When zinc beryllium selenide (ZnBeSe2) in R3m is calculated with r2SCAN, the energy above hull is 42 meV/atom, the cohesive energy is 3.43 eV/atom and the density is 4.83 g/cm³.

When the Sr-Ca-Mg compound Sr3CaMg3 in Cmmm is calculated with r2SCAN, the absorption of a small sphere in water (400 to 700 nm) is 45 μm²/μm³ and the absorption of a small sphere in water (700 to 1350 nm) is 7.1 μm²/μm³.

We ran r²SCAN+rVV10 on Hg2TaF6 in Cmmm and found that its mean Bader basin volume (Hg) is 25.8 Å³, its mean Bader basin volume (Ta) is 8.6 Å³ and its mean Bader basin volume (F) is 14.6 Å³.

When the Sr-Ca-Pd-Pt compound SrCa2Pd7Pt2 in R-3m is calculated with r2SCAN, the states at the Fermi level is 0.85 per eV per atom.

When lead thorium sulfide (Pb2ThS4) in I-42d is calculated with r2SCAN, the computed least direct gap is 2.10 eV.

We ran r2SCAN on the Cu-Au compound CuAu4 in I4/mmm and found that its bulk modulus is 155 GPa.

We ran r2SCAN on the Sc-Pd-Al compound Sc3Pd4Al4 in Immm and found that its states at the Fermi level is 0.71 per eV per atom.

When CsAgHgS2 in Cmme is calculated with r²SCAN+rVV10, the electron density of states mass is 0.38 m_e, the effective density of conduction states at 300 K is 5.8e+18 per cm³, the distance to the next conduction band is 0.54 eV, the hole mass is 0.85 m_e, the hole density of states mass is 0.88 m_e and the effective density of valence states at 300 K is 2.1e+19 per cm³.

When francium vanadium bromide (Fr3VBr6) in R-3c is calculated with r²SCAN+U+rVV10, the volume is 42.4 Å³/atom.

We ran r2SCAN on Nb6MnSn in Pm-3 and found that its field gradient Vzz (Nb) is 9.81 ×10²¹ V/m², its field gradient's asymmetry (Nb) is 0.78, its quadrupole coupling size (Nb) is 75.9 MHz, its highest NQR line (Nb) is 12.0 MHz, its field gradient Vzz (Mn) is 0.00 ×10²¹ V/m² and its field gradient Vzz (Sn) is 0.00 ×10²¹ V/m².

We ran HSE06 on CuMnO2 in P-1 (+2% uniaxial strain along [100], other dimensions held) and found that its computed band gap is 1.99 eV.

We ran r²SCAN+rVV10 shifted to the HSE06 gap on C2H3CuN4 in P2_1/c and found that its onset of direct absorption at 1 per μm is 4.19 eV, its computed onset above band gap is 0.16 eV, its onset of direct absorption at 10 per μm is 4.76 eV, its direct absorption at 589 nm is 0.00 per μm and its efficiency of an ideal solar cell 0.5 μm thick by direct absorption is 0.0 %.